DFT results

Task: estimate the hybrid DFT (HSE06) result for LiCu<sub>4</sub>Mg<sub>9</sub>BeAl<sub>5</sub>Te<sub>20</sub> in P1, No. 1.
Answer: calculated band gap with spin-orbit coupling 2.45 eV

Task: estimate the DFT (r2SCAN) result for Ba<sub>3</sub>Pd<sub>2</sub>Ag<sub>2</sub>Zn<sub>4</sub> in P-3m1, No. 164.
Answer: states at the Fermi level per eV per atom of its element (Ba 5d) 0.49, states at the Fermi level per eV per atom of its element (Pd 4d) 0.090, states at the Fermi level per eV per atom of its element (Ag 4d) 0.023 and states at the Fermi level per eV per atom of its element (Zn 3d) 0.003

Task: estimate the DFT (r2SCAN) result for the 119Sn nuclear gamma resonance (NGR) spectrum of Y<sub>6</sub>SnS<sub>4</sub> in Cmcm, No. 63.
Answer: isomer shift against CaSnO3 or SnO2 (Sn) 1.79 mm/s, quadrupole splitting (Sn) 1.06 mm/s, field gradient Vzz (Sn) -12.1 ×10²¹ V/m² and field gradient's asymmetry (Sn) 0.61

Q: What does DFT-PBEsol give for LaCuO in P4/nmm, No. 129 (in the LaAuO lattice)?
A: The density of states within about 0.2 eV of the Fermi level is 0.231 states/eV per atom.

Q: What does optB88-vdW give for 1T-VSe<sub>2</sub>?
A: The elastic constant C33 is 40.3 GPa, the elastic constant C44 is 13.8 GPa and the elastic constant C66 is 48.3 GPa.

Q: What does r2SCAN with HSE06 band edges give for Fe incorporated on the Mg sublattice in Li<sub>2</sub>MgSi in P-43m, No. 215 (3c position, (x, y, z) = (0, 0.5, 0.5), growth chemical potentials minimizing the defect's E<sub>form</sub>)?
A: The formation energy with Fermi level in mid gap is 1.09 eV.

Q: What does DFT (r2SCAN) give for V<sub>2</sub>Mo<sub>2</sub>Al<sub>3</sub> in R-3m, No. 166?
A: The interband ε2 (3 eV) is 20 and the interband ε2 (5 eV) is 11.

Task: estimate the DFT (r2SCAN) result for AgMn<sub>3</sub>Sn<sub>2</sub>S<sub>8</sub> in R3m, No. 160.
Answer: largest spin moment within a sphere 4.05 μB

Task: estimate the r2SCAN+rVV10 result for Sn-Zn-Zr-O glass (cation ratio Sn:Zn:Zr = 56:38:6) (remark: a learned potential made the glass).
Answer: harmonic heat capacity (500 K) 0.479 J/(g K) and harmonic heat capacity (600 K) 0.494 J/(g K)

Task: estimate the r2SCAN+U result for AgCu<sub>3</sub>Ni<sub>4</sub>O<sub>12</sub> in Im-3, No. 204.
Answer: magnetisation 0.13 T and spin polarisation at Fermi level 100 %

Task: estimate the DFT (r2SCAN) result for trigonal Rb<sub>2</sub>GeF<sub>6</sub>.
Answer: gap slope with pressure 108 meV/GPa, calculated gap slope with log volume -3.22 eV, calculated least direct gap slope with log volume -3.37 eV and hydrostatic bulk modulus 29.7 GPa

Task: estimate the r2SCAN+rVV10 result for C<sub>8</sub>H<sub>16</sub>N<sub>2</sub>O<sub>8</sub>S<sub>2</sub> in P-1, No. 2.
Answer: energy above hull 130 meV/atom, cohesive energy 4.43 eV/atom and density 1.74 g/cm³

Q: What does DFT (r2SCAN) give for Sr<sub>2</sub>Ru<sub>7</sub>O<sub>18</sub> in P-1, No. 2?
A: The net moment is 0.00 μB/atom.

Task: estimate the DFT (r2SCAN) result for Y<sub>3</sub>Co<sub>2</sub>Ga in P4/mmm, No. 123 (in the Sc<sub>3</sub>Co<sub>2</sub>Ga lattice).
Answer: density of states within about 0.2 eV of the Fermi level 0.572 states/eV per atom

Q: What does DFT (r2SCAN) give for Sc<sub>8</sub>RuAg<sub>2</sub> in C2/m, No. 12?
A: The mean Bader basin volume (Sc) is 14.3 Å³, the mean Bader basin volume (Ru) is 43.7 Å³ and the mean Bader basin volume (Ag) is 39.0 Å³.

Q: What does r2SCAN + SOC give for CB electrons in Ag<sub>2</sub>ZrTeO<sub>6</sub> in R-3, No. 148?
A: The highest power factor over relaxation time (300 K) is 9.4 ×10¹⁰ W/(m K² s), the highest power factor over relaxation time (600 K) is 29 ×10¹⁰ W/(m K² s) and the highest power factor over relaxation time (900 K) is 53 ×10¹⁰ W/(m K² s).

Task: estimate the hybrid DFT (HSE06) result for ScZr<sub>2</sub>N<sub>3</sub> in P-3m1, No. 164.
Answer: calculated band gap 0.00 eV

Q: What does PBEsol+DMFT give for MnFe<sub>3</sub>Co<sub>2</sub>Ni<sub>2</sub> in Amm2, No. 38 (at 15 GPa)?
A: The largest lasting moment of a d shell in the paramagnet is 1.435 μB, the largest instantaneous moment of a d shell is 2.338 μB and the mass enhancement of the quasiparticles is 2.609.

Task: estimate the r2SCAN+U result for Ra<sub>2</sub>U<sub>2</sub>O<sub>7</sub> in Cmcm, No. 63.
Answer: largest atomic moment 0.91 μB, magnetisation 0.00 T and lead of parallel spins over the best other order -9 meV per magnetic atom

Task: estimate the hybrid DFT (HSE06) result for N incorporated on the O sublattice next to Si incorporated on the Zr sublattice in monoclinic ZrO<sub>2</sub> (remark: N_O–Si_Zr(+5) can rearrange into a lower defect; N_O–Si_Zr(+5) may not be converged; N_O–Si_Zr(+4) has rearranged away from the named sites).
Answer: transition level above valence band (+5/+4) 0.64 eV and transition level below conduction band (+5/+4) 4.56 eV

Task: estimate the DFT (r2SCAN) result for Ba2Bi2O5 in P21/c.
Answer: rms displacement at 298 K (O, a) 0.119 Å, rms displacement at 298 K (O, b) 0.122 Å and rms displacement at 298 K (O, c) 0.136 Å

Experimentally, AgBr (Fm-3m) has a density of 6.47 g/cm³ (face centered cubic). Experimentally, AgBr (phase not stated) has a smallest direct gap of 4.44 eV (4.2 K, exciton peak plus binding energy, optical absorption).
Task: estimate the hybrid DFT (HSE06) result for rock-salt AgBr in Fm-3m.
Answer: calculated least direct gap 3.70 eV and density 6.29 g/cm³

Q: What does DFT (r2SCAN) give for BaMg2Si2O7 in C2/c?
A: The electron Frohlich coupling is 3.02, the electron polaron binding is 155 meV, the electron polaron mass is 0.82 m_e and the mean longitudinal polar phonon is 49 meV.

Q: What does hybrid DFT (HSE06) give for P incorporated on the Si site in Hf<sub>2</sub>Si<sub>2</sub>N<sub>2</sub>O<sub>5</sub> glass (⟨…⟩ over sites) (remark: this method failed its lab check in oxides; a learned potential made the glass; only 1 of 6 sites gave a value)?
A: The effective correlation energy U (charge 0) is -1.28 eV.

Q: What does r2SCAN with HSE06 band edges give for a H interstitial defect in CsNbB<sub>2</sub>O<sub>6</sub> in Pmn2<sub>1</sub>, No. 31?
A: The transition level above valence band (+1/0) is 3.66 eV and the transition level below conduction band (+1/0) is 1.16 eV.

Task: estimate the DFT (r2SCAN) result for AgSn<sub>2</sub> in I4/mmm, No. 139.
Answer: states at Fermi level with spin-orbit coupling 0.38 per eV per atom

Q: What does r2SCAN+rVV10 give for CdIn<sub>2</sub>GeAs<sub>4</sub> in I-42m, No. 121?
A: The electrons per atom (filled shells, Cd 4d) is 10, the band centre from the valence band top (filled shells, Cd 4d) is -8.50 eV, the electrons per atom (filled shells, In 5s) is 1.1, the band centre from the valence band top (filled shells, In 5s) is -6.11 eV, the electrons per atom (filled shells, In 5p) is 1.7 and the electrons per atom (filled shells, Ge 4s) is 1.3.

Q: What does HSE06 + SOC give for p-type transport in TcP<sub>3</sub> in Pnma, No. 62?
A: The Seebeck coefficient at 300 K (doping 1e+18 per cm³) is 544 μV/K, the Seebeck coefficient at 300 K (doping 1e+19 per cm³) is 348 μV/K, the Seebeck coefficient at 300 K (doping 1e+20 per cm³) is 169 μV/K and the Seebeck coefficient at 300 K (doping 1e+21 per cm³) is 61 μV/K.

Task: estimate the r2SCAN+rVV10 result for rock-salt LiF(100) on top of α-Bi<sub>2</sub>Ti<sub>4</sub>O<sub>11</sub>(201).
Answer: work of separation 0.770 J/m², shortest distance across 1.91 Å and interface dipole -1.07 eV

Q: What does DFT (r2SCAN) give for BaAgCrSe<sub>3</sub> in P2<sub>1</sub>/m, No. 11?
A: The bulk over shear modulus is 2.02, the longitudinal sound speed is 3.73 km/s, the transverse sound speed is 2.04 km/s, the mean sound speed is 2.27 km/s, the Debye temperature is 234 K and the minimum lattice thermal conductivity is 0.52 W/(m K).

Task: estimate the DFT (r2SCAN) result for La<sub>2</sub>Pd<sub>3</sub>CuGa<sub>4</sub> in P-4m2, No. 115.
Answer: quadrupole coupling size (Cu) 7.57 MHz and highest NQR line (Cu) 3.79 MHz

Task: estimate the BLYP result for the (010) surface of Pd8AuIn2 in Immm (10.6 Å film) (remark: doubtful: it includes the strain energy of another functional's geometry).
Answer: surface energy 0.93 J/m2